{"compound": "Ca1 Ge1 Sr1", "space_group": "Pnma", "method": "r2SCAN meta-GGA", "distance to the convex hull [meV/atom]": 0.0, "energy of cohesion [eV per atom]": 3.31, "density ρ [g/cm³]": 3.63}
{"compound": "Li4Cr2Si3O10", "space_group": "C2/c", "method": "r2SCAN+U", "distance to the convex hull [meV/atom]": 67, "density ρ [g/cm³]": 3.02}